Simulation summary

* monoclinic RhSn (space group P2₁/c): r²SCAN net moment 0.00 μB/formula unit
* monoclinic GdAg₁₄Cd₆InSn₆Te₁₄Se₁₄ (space group C2): r²SCAN+rVV10 (remark: the magnetic order is undecided) net moment 7.00 μB/formula unit
* Li3Mg2Ir (space group R-3m): r²SCAN net moment 0.00 μB/formula unit
* tetragonal Zr₂Ir (space group I4/mcm): LDA net moment 0.00 μB/formula unit
* orthorhombic Ge₂Si (space group Imma): r²SCAN net moment 0.00 μB/formula unit
* monoclinic K₂SbOF₅ (space group P2₁/m): r²SCAN net moment 0.00 μB/formula unit
* tetragonal KNaMnH₆ (space group P4₂/mmc): rMGGAC (remark: another spin order may be lower) net moment 3.00 μB/formula unit
* TaCo5 (space group Cmmm): r²SCAN+rVV10 net moment 6.39 μB/formula unit
* Rb3ReN3 (space group C2/m): r²SCAN net moment 0.00 μB/formula unit
* rhombohedral LaOCl (space group R3̄m): r²SCAN net moment 0.00 μB/formula unit
* tetragonal CuC₂H₄SI (space group P4/n): r²SCAN+rVV10 net moment 0.00 μB/formula unit
* hexagonal BiTaS₂ (space group P6₃/mmc): r²SCAN+rVV10 net moment 0.00 μB/formula unit
* orthorhombic MnCu₄Al₅ (space group Imma): GGA-PBE (remark: another spin order may be lower) net moment 2.26 μB/formula unit
* cubic TiV₂Mn (space group F4̄3m): GGA-PBE net moment 0.00 μB/formula unit
* tetragonal NiAs₂O₄ (space group P4₂/mbc): r²SCAN+U net moment 0.00 μB/formula unit
* hexagonal Hg₂InNbS₂ (space group P6̄m2): r²SCAN+rVV10 net moment 0.00 μB/formula unit
* CaCd2As2 (space group P-3m1): r²SCAN net moment 0.00 μB/formula unit
* orthorhombic MgCd₂S₃ (space group Cmc2₁): HSE net moment 0.00 μB/formula unit
* monoclinic V₃S₄ (space group C2/m): TM (remark: other calculations of this phase find no net moment) net moment 1.93 μB/formula unit
* MgMn2O4 (space group I41/amd): r²SCAN net moment 0.00 μB/formula unit
* orthorhombic Co₂PtCu₂ (space group Immm): HSE (remark: doubtful: the cells may be in different spin or electronic states, so their differences needn't come from the stated change; another spin order may be lower) net moment 4.46 μB/formula unit
* tetragonal TiCo₂Al₃ (space group P4/mmm): r²SCAN net moment 0.00 μB/formula unit
* YTa4Mn5 (space group P4/mmm): GGA-PBEsol (remark: another spin order may be lower) net moment 0.88 μB/formula unit
* rhombohedral AlPO₄ (space group R3m): r²SCAN net moment 0.00 μB/formula unit
* monoclinic GdBiSb₄ (space group P2₁/m): r²SCAN net moment 0.00 μB/formula unit
* rhombohedral GdFeO₃ (space group R3c): r²SCAN+U net moment 0.00 μB/formula unit
* tetragonal TaOs₄Al₃ (space group P4/mmm): r²SCAN net moment 0.00 μB/formula unit
* rhombohedral SrZr(BO₃)₂ (space group R3̄c): r²SCAN net moment 0.00 μB/formula unit
* orthorhombic GeF₂ (space group P2₁2₁2₁): r²SCAN+D4 net moment 0.00 μB/formula unit
* monoclinic Zn₂ScSbN₄ (space group Pm): r²SCAN+rVV10 net moment 0.00 μB/formula unit
* orthorhombic Li₅AgAs₂ (space group Pmmn): HSE net moment 0.00 μB/formula unit
* tetragonal Co₂Ni₃ (space group I4/mmm): WC net moment 5.38 μB/formula unit